{"compound": "Sr2Rh4ZnGa3", "space_group": "P-4m2", "method": "r²SCAN", "density of electronic states at εF [per eV per atom]": 0.37}
{"compound": "La6BiAs3Te2", "space_group": "C2/m, #12", "method": "r²SCAN+rVV10", "density of electronic states at εF [per eV per atom]": 0.39}
{"compound": "ScPdGa3", "space_group": "Pm-3m", "method": "r²SCAN", "density of electronic states at εF [per eV per atom]": 0.41}
{"compound": "HfNbMnFe", "space_group": "P4mm", "method": "r²SCAN", "density of electronic states at εF [per eV per atom]": 0.27}
{"compound": "CsBiCuTe3", "space_group": "P21/m, #11", "method": "r²SCAN+rVV10", "density of electronic states at εF [per eV per atom]": 0.48}
{"compound": "Mg4NiCu", "space_group": "P4/mcc, #124", "method": "r²SCAN", "density of electronic states at εF [per eV per atom]": 0.41}
{"compound": "In6SbO12", "space_group": "R-3, #148", "method": "r²SCAN", "density of electronic states at εF [per eV per atom]": 0.41}
{"compound": "Ti6Co7Ga16", "space_group": "I4/mmm, #139", "method": "r²SCAN", "density of electronic states at εF [per eV per atom]": 0.50}
{"compound": "HfNbB4", "space_group": "P6/mmm", "method": "r²SCAN", "density of electronic states at εF [per eV per atom]": 0.22}
{"compound": "Ca3Rh3Zn", "space_group": "Cmcm", "method": "r²SCAN", "density of electronic states at εF [per eV per atom]": 0.38}
{"compound": "Ti2MnCo9", "space_group": "R3m, #160", "method": "r²SCAN", "density of electronic states at εF [per eV per atom]": 0.64}
{"compound": "Au6Sn2Si", "space_group": "P21/c, #14", "method": "r²SCAN", "density of electronic states at εF [per eV per atom]": 0.36}
{"compound": "CaNbNi10", "space_group": "Pmmm, #47", "method": "r²SCAN", "density of electronic states at εF [per eV per atom]": 0.79}
{"compound": "Sr2BiSnSe5", "space_group": "Cmc21, #36", "method": "r²SCAN+rVV10", "density of electronic states at εF [per eV per atom]": 0.16}
{"compound": "Ca2Al5", "space_group": "C2/m", "method": "r²SCAN", "density of electronic states at εF [per eV per atom]": 0.30}
{"compound": "Sr2Pt4AgSi3", "space_group": "P-4m2, #115", "method": "r²SCAN", "density of electronic states at εF [per eV per atom]": 0.47}